Compound; Symmetry; Theory; Polycrystalline Young's modulus (Hill) [GPa]; Second-order elastic constant C11 [GPa]; Second-order elastic constant C12 [GPa]; Second-order elastic constant C13 [GPa]; Second-order elastic constant C33 [GPa]; Second-order elastic constant C44 [GPa]
tetragonal FeMoTa2; P4/mmm, no. 123; PBEsol; 226.1; 393.0; 165.3; 155.6; 421.9; 64.22